Computed values

RPBE run on Ta6Ru6AsTe23(100) surface (No. 8) finished: adsorption energy of CO by RPBE = -0.01 eV